Calculated properties

r2SCAN+rVV10 predicts that La$_{5}$BiTe$_{4}$ (space group I4/mmm, no. 139) has an elastic shear modulus of 27.1 GPa, an E of 70.6 GPa, a Poisson ratio (ν) of 0.30, a ρ$_{calc}$ of 6.86 g/cm^3, an incompressibility K of 59.2 GPa and a universal anisotropy index A^U of 4.3. r2SCAN meta-GGA predicts that LaCu$_{2}$GaAl (space group I$\bar{4}$m2, no. 119) has an elastic shear modulus of 40.3 GPa, an E of 105 GPa, a Poisson ratio (ν) of 0.31, a ρ$_{calc}$ of 6.53 g/cm^3, an incompressibility K of 90.8 GPa and a universal anisotropy index A^U of 1.1. r2SCAN meta-GGA gives CaGe$_{4}$O$_{9}$ (space group C2, no. 5) an elastic shear modulus of 55.2 GPa, an E of 145 GPa, a Poisson ratio (ν) of 0.31, a ρ$_{calc}$ of 4.65 g/cm^3, an incompressibility K of 123 GPa and a universal anisotropy index A^U of 0.65. As measured, CaGe4O9 (hexagonal) has a density of 4.61 g/cm³. r2SCAN meta-GGA predicts that NaCaBe$_{2}$(BO$_{3}$)$_{2}$F (space group Cc, no. 9) has an elastic shear modulus of 57.1 GPa, an E of 138 GPa, a Poisson ratio (ν) of 0.21, a ρ$_{calc}$ of 2.76 g/cm^3, an incompressibility K of 78.1 GPa and a universal anisotropy index A^U of 0.99. r2SCAN meta-GGA gives Ba$_{2}$AgPtO$_{6}$ (space group I4/m, no. 87) an elastic shear modulus of 30.8 GPa, an E of 83.7 GPa, a Poisson ratio (ν) of 0.36, a ρ$_{calc}$ of 7.71 g/cm^3, an incompressibility K of 101 GPa and a universal anisotropy index A^U of 0.48. r2SCAN meta-GGA gives Sc$_{2}$NbGa$_{3}$ (space group Cmmm, no. 65) an elastic shear modulus of 51.6 GPa, an E of 132 GPa, a Poisson ratio (ν) of 0.28, a ρ$_{calc}$ of 6.17 g/cm^3, an incompressibility K of 102 GPa and a universal anisotropy index A^U of 1.4. r2SCAN meta-GGA gives La4Ga2Sn5 (space group P2/m) an elastic shear modulus of 40.9 GPa, an E of 100 GPa, a Poisson ratio (ν) of 0.23, a ρ$_{calc}$ of 6.81 g/cm^3, an incompressibility K of 60.9 GPa and a universal anisotropy index A^U of 0.16. r2SCAN meta-GGA predicts that Ir$_{2}$Pt$_{4}$Si$_{5}$ (space group P2$_{1}$/m, no. 11) has an elastic shear modulus of 75.1 GPa and an E of 201 GPa.